Calculated properties

We ran PET-OMat-S (machine-learned potential) on B₃AlSb₃As (Pmm2, #25) and found that its energy of formation is 0.28 eV per atom.
When Mg2Pt5ZnSi2 (P4/mbm) is calculated with r²SCAN, the field gradient Vzz (Mg) is 0.92 ×10²¹ V/m², the field gradient's asymmetry (Mg) is 0.99, the quadrupole coupling size (Mg) is 4.44 MHz, the highest NQR line (Mg) is 1.18 MHz, the field gradient Vzz (Zn) is -2.18 ×10²¹ V/m² and the field gradient's asymmetry (Zn) is 0.00.
When Nb₂MoRu (Fm3̄m, #225) is calculated with r²SCAN, the spin polarisation of the current, negative for the minority spin is 0.00 %, the lowest plasma frequency of any direction is 4.64 eV, the highest plasma frequency of any direction is 4.64 eV, the resistivity times mean free path is 14.6 10⁻¹⁶ Ω m², the resistivity times mean free path, along the best axis is 14.6 10⁻¹⁶ Ω m² and the resistivity times mean free path, along the worst axis is 14.6 10⁻¹⁶ Ω m².
When V₂Ni (Fmmm, #69) (-1% biaxial strain parallel to (010)) is calculated with r²SCAN, the lowest optical phonon at the zone centre (negative if imaginary) is 144.6 cm⁻¹.